* orthorhombic copper germanate: DFT (r2SCAN) spin moment of Cu 0.69 μB